DFT results

r2SCAN+U shifted to the HSE06 gap run on FeTi4(PO4)6 (P-1) finished: direct absorption edge (α = 1 μm⁻¹) = 3.01 eV, calculated absorption threshold measured from the band-gap energy = 0.00 eV, direct absorption edge (α = 10 μm⁻¹) = 4.17 eV, coefficient of direct absorption for 589 nm light = 0.00 per μm, ideal solar cell efficiency η (thickness L = 0.5 μm, direct absorption) = 1.9 %
r2SCAN + SOC run on BaSn2IF5 (Pmma), conduction electrons finished: maximum power factor divided by relaxation time at 300 K = 14 ×10¹⁰ W/(m K² s), maximum power factor divided by relaxation time at 600 K = 34 ×10¹⁰ W/(m K² s), maximum power factor divided by relaxation time at 900 K = 52 ×10¹⁰ W/(m K² s)
PBEsol run on CaPtGa2 intermetallic (Cmcm), (001) facet, thickness t = 3.5 Å finished: average DOS within approximately ±0.2 eV of the Fermi level = 0.804 states/eV per atom
r2SCAN + SOC run on gold tin sulfide (Au2SnS3) (Cmc2_1) finished: undoped Seebeck coefficient at 900 K = -119 uV/K
r²SCAN run on Mg2Nb2O7 (C2/m) finished: B0 = 110 GPa
r²SCAN run on ZrPd5Sb (P4/mmm) finished: N(EF) with SOC = 0.29 per eV per atom
r2SCAN+rVV10 run on AuCoS2 (P63/mmc) finished: me* = 0.53 m_0
HSE06 + SOC run on Na2BeB2O5 (C2/c), conduction electrons finished: S (600 K, doping 1e+18 cm⁻³) = -509 uV/K, S (600 K, doping 1e+19 cm⁻³) = -313 uV/K, S (600 K, doping 1e+20 cm⁻³) = -135 uV/K
r²SCAN run on HoRh2Ge2 (I4/mmm) finished: reflectivity (450 nm) = 44 %, reflectivity (550 nm) = 51 %, reflectivity (633 nm) = 53 %, reflectivity (650 nm) = 54 %
r²SCAN run on calcium yttrium nickel germanide (CaYNi2Ge4) (Amm2) finished: plasma energy = 4.77 eV, square root of the mean-square Fermi velocity = 6.74 ×10⁵ m/s, figure of merit ρ0λ = 15.0 ×10⁻¹⁶ Ω m², minimum plasma frequency = 3.55 eV, largest principal value of ωp = 5.49 eV, ρλ along the most favorable axis = 11.1 ×10⁻¹⁶ Ω m²
r²SCAN run on manganese iron germanide (Mn2FeGe) (F-43m) finished: reflectivity (450 nm) = 51 %, reflectivity (550 nm) = 51 %, reflectivity (633 nm) = 53 %, reflectivity (650 nm) = 53 %
r²SCAN run on lithium uranium zirconium nitride (Li6U2ZrN6) (P-31m) finished: Vzz(Li) = -0.09 ×10²¹ V/m², quadrupole asymmetry parameter for lithium = 0.77, magnitude of CQ(Li) = 0.087 MHz, highest nuclear quadrupole resonance frequency of lithium = 0.048 MHz, Vzz(Zr) = 3.75 ×10²¹ V/m², quadrupole asymmetry parameter for zirconium = 0.00
r²SCAN run on Sr4Au3Zn (Pmm2) finished: g(EF) = 0.55 per eV per atom
r²SCAN run on ordered Hf0.2Zr0.8N (I4/m) finished: shear elastic modulus = 157 GPa, E-modulus = 393 GPa, transverse contraction ratio = 0.25, D_calc = 8.51 g/cm³, bulk modulus (K) = 267 GPa, elastic anisotropy index Aᵁ = 0.39
r²SCAN run on Ti2AlN–CdS(10-10) interface finished: energy per unit interface area = -1.29 J/m^2
r²SCAN run on Ca2Ag3Ga4Al intermetallic (P-4m2) finished: imaginary part of the interband dielectric function at 0.5 eV = 84, imaginary part of the interband dielectric function at 0.75 eV = 48, imaginary part of the interband dielectric function at 1 eV = 23, imaginary part of the interband dielectric function at 1.25 eV = 15, imaginary part of the interband dielectric function at 1.5 eV = 13, imaginary part of the interband dielectric function at 2 eV = 9.5